crystal & symmetry & functional & result \\
\hline
ZrSiSb2 & Amm2 & DFT-LDA & cell volume V (8 atoms) 170.7 Å³; volume per atom 21.34 Å³ \\
diamond cubic Si & - & MEAM (force field) & cell volume V (8 atoms) 159.9 Å³ \\
trigonal AlS3O9Cl3 & No. 147 & optB86b-vdW & cell volume V (Z = 2) 580.8 Å³ \\
Pb2SSe & I41/amd & SCAN & cell volume V 443.1 Å³; number of formula units Z 4 \\
monoclinic AuBO2 & No. 4 & r²SCAN & cell volume V 868.8 Å³; number of atoms in the cell 80 \\
monoclinic ZnHg3Cd2S6 & No. 8 & GGA-PBEsol & cell volume V (Z = 2) 576.6 Å³ \\
tetragonal ordered CaMgSn0.75Ge0.25 & No. 107 & GGA-PBEsol & cell volume V 622.6 Å³; number of atoms in the cell 24; volume per atom 25.94 Å³ \\
tetragonal SnLiY2 & No. 123 & GGA-PBEsol & cell volume V 98.87 Å³; number of formula units Z 1 \\
D03 YMg3 & - & HSE & cell volume V (Z = 4) 390.9 Å³ \\
tetragonal ordered CdSe0.8Te0.2 & No. 119 & revPBE+D3(BJ) & cell volume V (20 atoms) 592.0 Å³; volume per atom 29.60 Å³ \\
tetragonal ZrTiN2 & No. 123 & GGA-PBEsol & cell volume V 42.84 Å³; number of formula units Z 1 \\
Nd3Te4 & I4/mmm & r²SCAN & cell volume V (14 atoms) 506.0 Å³; volume per atom 36.14 Å³ \\